First-principles data

r2SCAN+U gives Ba4Ag2O7 in P21/c a density of 6.49 g/cc and a ΔE vs. competing phases of -8 meV per atom.

r2SCAN predicts that La2NiP in Cmcm has a density of 5.78 g/cc, a ΔE vs. competing phases of 37 meV per atom, a cohesive energy of the solid of 4.98 eV per atom and an electronic density of states at the Fermi level N(EF) of 0.57 per eV per atom.

r2SCAN predicts that InBPSb in P2221 has a density of 5.406 g/cc, a mean distance to the closest neighbouring atom of 2.257 Å, a unit-cell parameter a of 4.841 Å, a b of 7.297 Å, a unit-cell parameter c of 4.841 Å and a mean distance d_avg of the 4 nearest atoms from the B site of 2.111 Å.

r2SCAN predicts that Zr2MnRu in Fm-3m has a density of 7.89 g/cc, a ΔE vs. competing phases of 127 meV per atom, a cohesive energy of the solid of 5.52 eV per atom and an electronic density of states at the Fermi level N(EF) of 0.94 per eV per atom.

r2SCAN+rVV10 predicts that trifluorosulfonium tetrafluoroborate in P3 has a density of 2.44 g/cc, a ΔE vs. competing phases of 16 meV per atom and a cohesive energy of the solid of 4.07 eV per atom.

r2SCAN gives aluminum orthoborate in P-3m1 a density of 3.36 g/cc, a ΔE vs. competing phases of 274 meV per atom and a cohesive energy of the solid of 6.33 eV per atom.

PBEsol gives La2PtGe2 in I41/amd a density of 8.56 g/cc and an electronic density of states at the Fermi level N(EF) of 0.65 per eV per atom.

r2SCAN+U predicts that Sr2MnNbO6 in C2/c has a density of 5.55 g/cc.

r2SCAN gives Na7NbO6 in P213 a density of 2.84 g/cc, a ΔE vs. competing phases of 59 meV per atom and a cohesive energy of the solid of 4.13 eV per atom.

r2SCAN+rVV10 gives amorphous Sn0.77Zn0.13Mg0.1O1.77 (remark: a learned potential made the glass) a density of 6.210 g/cc, a modulus of elasticity of 116.211 GPa, an average number of nearest neighbors per cation of 5.601, an avg. bond length of 2.057 Å and a formation energy E_f of -1.810 eV per atom.

r2SCAN+rVV10 predicts that Zn3Sn2P4Te in Cmc21 has a density of 4.87 g/cc, a ΔE vs. competing phases of 22 meV per atom and a cohesive energy of the solid of 3.16 eV per atom.

r2SCAN+rVV10 predicts that amorphous Hf0.91Al0.09O1.955 (remark: a learned potential made the glass) has a density of 8.884 g/cc, a modulus of elasticity of 141.003 GPa, an average number of nearest neighbors per cation of 6.129, an avg. bond length of 2.079 Å and a formation energy E_f of -3.675 eV per atom.

r2SCAN gives Cu2AuGe in Pmn21 a density of 11.58 g/cc, a ΔE vs. competing phases of 103 meV per atom, a cohesive energy of the solid of 3.70 eV per atom and an electronic density of states at the Fermi level N(EF) of 0.31 per eV per atom.

r2SCAN+rVV10 predicts that amorphous Si63Sr21K16 oxide (remark: a learned potential made the glass) has a density of 2.85 g/cc.

r2SCAN+rVV10 gives amorphous Zn0.71In0.29O1.15 (remark: a learned potential made the glass) a density of 6.103 g/cc, a modulus of elasticity of 101.159 GPa, an average number of nearest neighbors per cation of 4.531, an avg. bond length of 2.046 Å and a formation energy E_f of -1.609 eV per atom.

r2SCAN predicts that Fe2TiSi in Fm-3m has a density of 6.94 g/cc, a ΔE vs. competing phases of -36 meV per atom and a cohesive energy of the solid of 5.19 eV per atom.

PBEsol predicts that NaBa2C6S2 in P-3m1 has a density of 3.70 g/cc, a ΔE vs. competing phases of 58 meV per atom and an electronic density of states at the Fermi level N(EF) of 0.15 per eV per atom.

r2SCAN predicts that Sr3Y4O9 in R32 has a density of 4.91 g/cc, a ΔE vs. competing phases of 80 meV per atom and a cohesive energy of the solid of 6.43 eV per atom.

r2SCAN predicts that Sc3Ga2 in I4/mmm has a density of 4.58 g/cc, a ΔE vs. competing phases of 114 meV per atom, a cohesive energy of the solid of 4.08 eV per atom and an electronic density of states at the Fermi level N(EF) of 0.52 per eV per atom.

r2SCAN+U predicts that LiFe2O3 in Pnna has a density of 4.08 g/cc and a ΔE vs. competing phases of 40 meV per atom.

r2SCAN gives RuNbN in P4/nmm a density of 9.61 g/cc, a cohesive energy of the solid of 6.53 eV per atom and an electronic density of states at the Fermi level N(EF) of 0.601 per eV per atom.

r2SCAN predicts that La7YCo3 in P3m1 has a density of 5.88 g/cc.

r2SCAN+rVV10 predicts that Fr2PuBr6 in Fm-3m has a density of 5.77 g/cc and a formation energy per atom including spin-orbit coupling of -1.894 eV per atom.

r2SCAN predicts that La5Ni11 in R3m has a density of 8.65 g/cc, a cohesive energy of the solid of 4.68 eV per atom and an electronic density of states at the Fermi level N(EF) of 0.602 per eV per atom.